Simulation summary

PBEsol+U run on Gd₂ThFe₉ intermetallic [R3m] (remark: another spin order may be lower) finished: net moment = 30.15 μB/formula unit
r2SCAN run on CuHf₂Ge₂PS [P4/nmm] finished: total spin moment = 0.00 μB per formula unit
r2SCAN+rVV10 run on LiGeI₃ [P3m1] finished: magnetic moment = 0.00 μB per formula unit
r2SCAN run on CsScMnCl6 [P312] finished: magnetic moment per formula unit = 5.00 μB
r2SCAN run on Y₆CdSi₂ (yttrium cadmium silicide) [Immm] finished: magnetic moment = 0.00 μB per formula unit
r2SCAN run on Sn2AsSe [R-3m] finished: total spin moment per formula unit = 0.00 μB
PBE run on L11 PtCo [R-3m] finished: net magnetic moment = 2.17 μB per formula unit
r2SCAN+U run on Fe13Ti7O30 [P1] finished: magnetic moment = 4.0 μB per formula unit